Na2ScInCl6 (sodium scandium indium chloride) (space group No. 146), R3-ordered, unlike-pair fraction 25%; PBEsol; ΔE relative to the R3 ordered structure (100% unlike pairs): -2.782 meV/atom